Calculated properties

## Eu2Pd2In [C2/c]
r²SCAN results
slope of ln(magnetic moment) vs. ln(volume): 0.03
modulus of hydrostatic compression: 62.2 GPa

## YCr6Si6 [Amm2]
r²SCAN results
slope of ln(magnetic moment) vs. ln(volume): 3.57
modulus of hydrostatic compression: 85.0 GPa

## LaY4Mg5 [P4/mmm]
r²SCAN results
slope of ln(magnetic moment) vs. ln(volume): 1.75
modulus of hydrostatic compression: 40.9 GPa

## Y3ZrO [Pm-3m]
r²SCAN results
slope of ln(magnetic moment) vs. ln(volume): 1.37
modulus of hydrostatic compression: 70.6 GPa